First-principles data

| Formula | Symmetry | Method | Result |
|---|---|---|---|
| FrRbTeF6 | P3 | r²SCAN | electron effective mass m_n* (density of states) 12 m₀; effective density of states for electrons at T = 300 K 1e+21 cm^-3; energy separation between the two lowest conduction bands 0.27 eV; effective mass of a hole (m*_h) 8.2 m₀; m_dh* 12 m₀; effective density of states in the valence band at 300 K 1.1e+21 cm^-3 |
| triclinic NaLi₂PuCl₈ | P-1, No. 2 | r²SCAN+rVV10 | electron effective mass m_n* (density of states) 23 m₀; effective density of states for electrons at T = 300 K 2.8e+21 cm^-3; gap to the next-higher conduction band in the same spin channel 0.15 eV; energy separation to the opposite-spin conduction band minimum 0.59 eV; effective mass of a hole (m*_h) 11 m₀; m_dh* 7.6 m₀ |
| monoclinic CuCrW₂O₈ | C2/c, No. 15 | r²SCAN+U | electron effective mass m_n* (density of states) 5.4 m₀; effective density of states for electrons at T = 300 K 3.2e+20 cm^-3; gap to the next-higher conduction band in the same spin channel 0.10 eV; effective mass of a hole (m*_h) 5.6 m₀; m_dh* 8.3 m₀; effective density of states in the valence band at 300 K 6e+20 cm^-3 |
| K2Ag4Se3 | C2/m | r²SCAN | electron effective mass m_n* (density of states) 0.22 m₀; effective density of states for electrons at T = 300 K 2.5e+18 cm^-3; energy separation between the two lowest conduction bands 1.06 eV; effective mass of a hole (m*_h) 0.35 m₀; m_dh* 0.73 m₀; effective density of states in the valence band at 300 K 1.6e+19 cm^-3 |
| triclinic C₁₂H₃₆Br₈N₆O₂Pd₃ | P-1, No. 2 | r²SCAN+rVV10 | electron effective mass m_n* (density of states) 6.2 m₀; effective density of states for electrons at T = 300 K 3.9e+20 cm^-3; energy separation between the two lowest conduction bands 0.59 eV; effective mass of a hole (m*_h) 6.9 m₀; m_dh* 6.7 m₀; effective density of states in the valence band at 300 K 4.3e+20 cm^-3 |
| triclinic C₁₄H₈Br₂N₂O₂Re | P-1, No. 2 | r²SCAN+rVV10 | electron effective mass m_n* (density of states) 17 m₀; effective density of states for electrons at T = 300 K 1.7e+21 cm^-3; gap to the next-higher conduction band in the same spin channel 0.84 eV; effective mass of a hole (m*_h) 19 m₀; m_dh* 9.8 m₀; effective density of states in the valence band at 300 K 7.7e+20 cm^-3 |
| rhombohedral Ba₂AgP | R-3m, No. 166 | r²SCAN+rVV10 | electron effective mass m_n* (density of states) 0.83 m₀; effective density of states for electrons at T = 300 K 1.9e+19 cm^-3; energy separation between the two lowest conduction bands 0.83 eV; effective mass of a hole (m*_h) 1.6 m₀; m_dh* 4.6 m₀; effective density of states in the valence band at 300 K 2.5e+20 cm^-3 |
| Na2AmAtO6 | R-3 | r²SCAN | electron effective mass m_n* (density of states) 3.3 m₀; effective density of states for electrons at T = 300 K 1.5e+20 cm^-3; gap to the next-higher conduction band in the same spin channel 0.13 eV; effective mass of a hole (m*_h) 7.7 m₀; m_dh* 10 m₀; effective density of states in the valence band at 300 K 8.1e+20 cm^-3 |
| triclinic K₄(H₃PO₄)(HSO₄)₂(SO₄) | P1, No. 1 | r²SCAN | electron effective mass m_n* (density of states) 0.55 m₀; effective density of states for electrons at T = 300 K 1e+19 cm^-3; energy separation between the two lowest conduction bands 2.19 eV; m_dh* 35 m₀; effective density of states in the valence band at 300 K 5.2e+21 cm^-3; splitting of the top two valence bands 0.01 eV |
| orthorhombic NaCuThTe₃ | Cmcm, No. 63 | r²SCAN+rVV10 | electron effective mass m_n* (density of states) 0.96 m₀; effective density of states for electrons at T = 300 K 2.4e+19 cm^-3; energy separation between the two lowest conduction bands 0.06 eV; effective mass of a hole (m*_h) 0.82 m₀; m_dh* 2.4 m₀; effective density of states in the valence band at 300 K 9.6e+19 cm^-3 |
| trigonal LiMnAlF₆ | P-31c, No. 163 | r²SCAN+U | electron effective mass m_n* (density of states) 0.61 m₀; effective density of states for electrons at T = 300 K 1.2e+19 cm^-3; gap to the next-higher conduction band in the same spin channel 0.51 eV; splitting between the top valence band and the next same-spin band 0.00 eV |
| monoclinic AuAsOS | P2₁, No. 4 | r²SCAN | electron effective mass m_n* (density of states) 2.4 m₀; effective density of states for electrons at T = 300 K 9.2e+19 cm^-3; energy separation between the two lowest conduction bands 0.00 eV; effective mass of a hole (m*_h) 3.5 m₀; m_dh* 4.6 m₀; effective density of states in the valence band at 300 K 2.5e+20 cm^-3 |
| triclinic AlC₃NH₈Cl₂ | P-1, No. 2 | r²SCAN+rVV10 | electron effective mass m_n* (density of states) 1.8 m₀; effective density of states for electrons at T = 300 K 6.3e+19 cm^-3; energy separation between the two lowest conduction bands 0.54 eV; effective mass of a hole (m*_h) 4.2 m₀; m_dh* 5.9 m₀; effective density of states in the valence band at 300 K 3.6e+20 cm^-3 |
| monoclinic Rb₂TlPuCl₆ | P2₁/c, No. 14 | r²SCAN+rVV10 | electron effective mass m_n* (density of states) 13 m₀; effective density of states for electrons at T = 300 K 1.2e+21 cm^-3; gap to the next-higher conduction band in the same spin channel 0.00 eV; energy separation to the opposite-spin conduction band minimum 1.63 eV; m_dh* 24 m₀; effective density of states in the valence band at 300 K 2.9e+21 cm^-3 |
| zero-dimensional perovskite tetracesium lead hexabromide | - | r²SCAN+rVV10 | electron effective mass m_n* (density of states) 1.2 m₀; effective density of states for electrons at T = 300 K 3.2e+19 cm^-3; energy separation between the two lowest conduction bands 0.17 eV; effective mass of a hole (m*_h) 7.2 m₀; m_dh* 9.8 m₀; effective density of states in the valence band at 300 K 7.7e+20 cm^-3 |
| monoclinic K₆ICl₅ | C2/m, No. 12 | r²SCAN+rVV10 | electron effective mass m_n* (density of states) 0.43 m₀; effective density of states for electrons at T = 300 K 7e+18 cm^-3; energy separation between the two lowest conduction bands 1.84 eV; effective mass of a hole (m*_h) 10 m₀; m_dh* 7.7 m₀; effective density of states in the valence band at 300 K 5.3e+20 cm^-3 |
| C11H9Cl2N3O | P-1 | r²SCAN+rVV10 | electron effective mass m_n* (density of states) 11 m₀; effective density of states for electrons at T = 300 K 9.3e+20 cm^-3; energy separation between the two lowest conduction bands 0.04 eV; effective mass of a hole (m*_h) 9.9 m₀; m_dh* 5.9 m₀; effective density of states in the valence band at 300 K 3.6e+20 cm^-3 |
| monoclinic Cs₂Ca₃Br₈ | C2/m, No. 12 | r²SCAN+rVV10 | electron effective mass m_n* (density of states) 0.43 m₀; effective density of states for electrons at T = 300 K 7e+18 cm^-3; energy separation between the two lowest conduction bands 0.48 eV; effective mass of a hole (m*_h) 7.2 m₀; m_dh* 8.4 m₀; effective density of states in the valence band at 300 K 6.1e+20 cm^-3 |
| trigonal RbLaMgCl₆ | P-31c, No. 163 | r²SCAN+rVV10 | electron effective mass m_n* (density of states) 45 m₀; effective density of states for electrons at T = 300 K 7.7e+21 cm^-3; energy separation between the two lowest conduction bands 0.00 eV; effective mass of a hole (m*_h) 13 m₀; m_dh* 20 m₀; effective density of states in the valence band at 300 K 2.3e+21 cm^-3 |
| KBaIrH6 | F-43m | r²SCAN | electron effective mass m_n* (density of states) 1.6 m₀; effective density of states for electrons at T = 300 K 5.3e+19 cm^-3; energy separation between the two lowest conduction bands 1.78 eV; effective mass of a hole (m*_h) 18 m₀; m_dh* 26 m₀; effective density of states in the valence band at 300 K 3.2e+21 cm^-3 |
| triclinic C₉H₆N₆ | P-1, No. 2 | r²SCAN+rVV10 | electron effective mass m_n* (density of states) 6.8 m₀; effective density of states for electrons at T = 300 K 4.4e+20 cm^-3; energy separation between the two lowest conduction bands 0.12 eV; effective mass of a hole (m*_h) 1.9 m₀; m_dh* 2.1 m₀; effective density of states in the valence band at 300 K 7.6e+19 cm^-3 |
| monoclinic C₁₁H₁₃N₅NiOS₄ | P2₁, No. 4 | r²SCAN+rVV10 | electron effective mass m_n* (density of states) 5.7 m₀; effective density of states for electrons at T = 300 K 3.4e+20 cm^-3; energy separation between the two lowest conduction bands 0.01 eV; effective mass of a hole (m*_h) 20 m₀; m_dh* 12 m₀; effective density of states in the valence band at 300 K 1e+21 cm^-3 |
| KTlUO4 | I4mm | r²SCAN | electron effective mass m_n* (density of states) 43 m₀; effective density of states for electrons at T = 300 K 7e+21 cm^-3; energy separation between the two lowest conduction bands 0.07 eV; effective mass of a hole (m*_h) 2.5 m₀; m_dh* 4.1 m₀; effective density of states in the valence band at 300 K 2.1e+20 cm^-3 |
| monoclinic BiIn₃S₄ | Cc, No. 9 | r²SCAN+rVV10 | electron effective mass m_n* (density of states) 0.25 m₀; effective density of states for electrons at T = 300 K 3.1e+18 cm^-3; energy separation between the two lowest conduction bands 1.27 eV; effective mass of a hole (m*_h) 1.7 m₀; m_dh* 3.3 m₀; effective density of states in the valence band at 300 K 1.5e+20 cm^-3 |